| formula | functional | remark | barrier height Φ_Bp [eV] |
|---|---|---|---|
| crystalline Pt/amorphous HfSiO4 interface, with 4.5 O/nm² at the interface | r2SCAN with HSE06 band edges | a learned potential made the glass; doubtful | 2.495 |
| crystalline Hf3MoN4/amorphous HfSiO4 interface, with 2 O/nm² at the interface | r2SCAN with HSE06 band edges | a learned potential made the glass; doubtful | 4.382 |